Computed values

* AuAc3O6 (P2/m): r²SCAN total magnetic moment per formula unit 0.00 μB
* cobalt dioxide (I4/m): r²SCAN total magnetic moment per formula unit 0.00 μB